crystal; symmetry; case; theory; result
zinc aluminate spinel; -; uniaxially strained by +1.6% along [001]; PBEsol+D3; "energy relative to the unstrained cell 1.358 meV/atom; uniaxial stress, positive in tension 2.933 GPa"
A15 Mo3Sn; -; -; r2SCAN; net moment 0.0 μB per atom
Cs3BiF6; No. 14; -; r2SCAN; energy of formation -2.8 eV per atom
ErSi; Cmcm; -; PBEsol; rise of pressure for each kelvin at fixed volume and 300 K by PBEsol 2.71 MPa/K